At the r2SCAN+U, from the elastic constants level, Cu2BaO4 (Fmmm) shows a longitudinal sound velocity vl (polycrystalline average) of 4.51 km/s, a polycrystalline transverse sound velocity of 2.24 km/s and an elastic Debye temperature of 266 K.